orthorhombic perovskite barium titanium oxide (010) surface; r2SCAN+rVV10; surface energy 1.39 J/m2
CuZn2Mn3O8 in C2/m; r2SCAN; density 5.54 g/cm³; cohesive energy 4.55 eV/atom